Simulation summary

## GaBP2 (R3m)
LDA results
unit-cell volume (hexagonal axes, Z = 3): 184.3 Å³

## GaY3N4 (P3m1)
r²SCAN results
unit-cell volume: 131.3 Å³
number of atoms in the cell: 8
volume per atom: 16.41 Å³